{"formula": "BaS₄SnSr", "sg": "Ama2", "xc": "MACE-MPA-0 (machine-learned potential)", "unit-cell volume [Å³]": 827.2, "number of formula units Z": 4, "volume per atom [Å³]": 29.54}
{"formula": "Fe2AsI", "sg": "R3m", "xc": "MACE-MPA-0 (machine-learned potential)", "unit cell volume (hexagonal axes) [Å³]": 280.0, "number of formula units Z": 3, "volume per atom [Å³]": 23.33}
{"formula": "Ga₃InP₃Sb", "sg": "R3m", "xc": "DFT-PBEsol", "unit cell volume (hexagonal axes, 24 atoms) [Å³]": 558.3}
{"formula": "Ir", "xc": "PBE+D3", "unit cell volume (4 atoms) [Å³]": 56.64}
{"formula": "IrLa₆O₁₄Rh", "sg": "C2/m", "xc": "DFT-r2SCAN", "remark": "doubtful", "unit cell volume [Å³]": 637.1, "number of atoms in the cell": 44, "volume per atom [Å³]": 14.48}
{"formula": "ClSeZr", "sg": "Pmmn", "xc": "r²SCAN+rVV10", "cell volume V [Å³]": 143.9, "number of formula units Z": 2, "volume per atom [Å³]": 23.98}
{"formula": "Ir₂Sn₂Ti₂Zn", "sg": "P4̄m2", "xc": "DFT-r2SCAN", "unit cell volume (7 atoms) [Å³]": 122.0, "volume per atom [Å³]": 17.43}
{"formula": "Al₃As₂In₃N₄", "sg": "P3m1", "xc": "PET-OMat-S (machine-learned potential)", "volume of the conventional unit cell [Å³]": 204.1, "number of formula units Z": 1}
{"formula": "As₂Se₃", "sg": "R3̄m", "xc": "PET-OMAD-S+D3(BJ) (machine-learned potential)", "unit cell volume (hexagonal axes) [Å³]": 318.2, "number of atoms in the cell": 15}
{"formula": "Y2RuAl", "sg": "P4/mmm", "xc": "OFR2", "cell volume V [Å³]": 84.77, "number of formula units Z": 1}
{"formula": "Ge₄Mn₄ThY", "sg": "P4/mmm", "xc": "DFT-r2SCAN", "volume of the conventional unit cell (Z = 1) [Å³]": 184.7}
{"formula": "half-Heusler CdLiP", "xc": "r²SCANh", "cell volume V (Z = 4) [Å³]": 225.0}